DFT results

HSE06 + SOC predicts that CB electrons in In₃ZnAsTe₄ [P1] has a maximum power factor divided by relaxation time at 300 K with a Seebeck coefficient magnitude of at least 100 μV/K of 1.2 ×10¹⁰ W/(m K² s) and a maximum power factor divided by relaxation time at 600 K with a Seebeck coefficient magnitude of at least 100 μV/K of 4.1 ×10¹⁰ W/(m K² s).
r²SCAN+U gives MoLiO₂ [C2/m] a C11 of 159 GPa, a C12 of 84.1 GPa, a C13 of 64.1 GPa, a C22 of 176 GPa, a C23 of 65.4 GPa and a C33 of 186 GPa.
r²SCAN+U gives Mo₃O₈ [P2₁/c] a maximum local moment m_max of 1.03 μB, a magnetic polarization J of 0.00 T and an energy by which FM order is favored over the best competing order of -11 meV per magnetic atom.
r²SCAN predicts that ZnV [P4/mmm] has a 450 nm reflectance of 61 %, a 550 nm reflectance of 53 %, a 633 nm reflectance of 49 % and a 650 nm reflectance of 47 %.
r²SCAN predicts that ZnAg₂Ca₃ [Cmmm] has an imaginary part of the interband dielectric function at 3 eV of 5.2 and an imaginary part of the interband dielectric function at 5 eV of 3.2.
r²SCAN + SOC gives Al₂CuAgSe₄ [I4̄2m] (remark: The undoped crystal's own electrons and holes change the coefficient by 10 μV/K or more up to 10¹⁸ per cm³ at 900 K, and the second set's often at heavier doping and lower temperature too. Those values hang on the gap, and on giving electrons and holes the same relaxation time. r2SCAN usually makes a gap too narrow. HSE06 gives these bands a gap of 1.68 eV) an intrinsic conductivity per unit relaxation time (σ/τ) at T = 600 K of 0.00017 ×10¹⁸ per Ω m s and an intrinsic conductivity per unit relaxation time (σ/τ) at T = 900 K of 0.011 ×10¹⁸ per Ω m s.
r²SCAN + SOC predicts that TlBS₃ [P2₁/c] has a Seebeck coeff. (intrinsic, 2nd most conductive direction, 900 K) of -600 μV K⁻¹.
r²SCAN gives AgNiCa₂ [Amm2] an ε′(633 nm) of -7.4 and a dielectric loss factor ε″ at 633 nm wavelength of 16.
HSE06 + SOC gives CB electrons in RbLaW₂O₈ (rubidium lanthanum tungstate) [C2/m] (remark: The electrons are so heavy that they may hop rather than move in bands, which the calculation assumes) a 600 K Seebeck coefficient when doped to 1e+18 carriers per cubic centimeter of -769 μV K⁻¹, a 600 K Seebeck coefficient when doped to 1e+19 carriers per cubic centimeter of -570 μV K⁻¹, a 600 K Seebeck coefficient when doped to 1e+20 carriers per cubic centimeter of -371 μV K⁻¹ and a 600 K Seebeck coefficient when doped to 1e+21 carriers per cubic centimeter of -168 μV K⁻¹.
HSE predicts that Cd₂Si₂PSbAs₂ [C2] (uniaxially strained by +1% along [010]) has a calculated band gap of 1.2 eV.
GGA-PBEsol predicts that PtLaGe₂Si [I4mm] (lattice parameters set to LaNiGe₂Si values) has an intrinsic resistivity at 300 K of 19 μΩ-cm.
r²SCAN+rVV10 gives PaLaCa₂S₆ [R3] an energy above the convex hull of 93 meV/atom, an E_coh of 5.58 eV/atom, a calculated density of 3.99 g/cc and a heat of formation with spin-orbit effects included of -2.194 eV/atom.
HSE gives Fe on Zn's site in Cd2ZnSe2S [Cmc21] an E(+/0) - E_VBM of 0.51 eV and an E_CBM - E(+/0) of 1.51 eV.
HSE predicts that BiLuO₃ [C2/c] has a calculated band gap of 4.1 eV.
r²SCAN+U+rVV10 gives Fe₂CaCl₆ [C2/m] a ΔEf of -1.7 eV/atom.
r²SCAN predicts that SnNi₃Te₅ [P2/m] has an average volume per atom of 22 Å3/atom.
r²SCAN predicts that IrPd3Sn4 [Pm] has an imaginary part of the interband dielectric function at 0.5 eV of 50, an imaginary part of the interband dielectric function at 0.75 eV of 33, an imaginary part of the interband dielectric function at 1 eV of 29, an imaginary part of the interband dielectric function at 1.25 eV of 28, an imaginary part of the interband dielectric function at 1.5 eV of 24 and an imaginary part of the interband dielectric function at 2 eV of 23.
GGA-PBEsol gives Ti₂Ge [I4/mcm] a ΔEf of -0.6 eV/atom.
optB88-vdW predicts that the (100) surface of Hg3Zn2Te5 [Imm2] (6.7 Å film) has a surface ionization potential of 5.1 eV.
r²SCAN+rVV10 gives Ag/In site exchange in In₃AgP₂Se₂ [P4̄m2] (charge: 0) an antisite pair formation energy (nearby sites) of 0.66 eV.
HSE06 + SOC gives HgTe [P3221] a thermopower S (undoped, a direction, 600 K) of -362 μV K⁻¹, a thermopower S (undoped, a direction, 900 K) of -233 μV K⁻¹, an intrinsic c-axis thermopower at 600 K of -665 μV K⁻¹ and an intrinsic c-axis thermopower at 900 K of -499 μV K⁻¹.
r²SCAN + SOC predicts that SrTiO3 [Imma] has a valence-band spin splitting Δv of 0.00 meV, a valence-band spin-splitting constant of 0.00 eV Å, a magnitude of the conduction-band spin splitting of 0.00 meV and a conduction band spin splitting parameter αc of 0.00 eV Å.
r²SCAN+U gives CrNiCuO₄ [Imma] a DOS at the Fermi level of 0.30 per eV per atom.
r²SCAN predicts that Ru₂Cr [Cmcm] has a maximum local moment m_max of 2.19 μB, a magnetic polarization J of 0.00 T, an unsigned degree of spin polarisation at EF of 0.00 % and an energy by which FM order is favored over the best competing order of -81 meV per magnetic atom.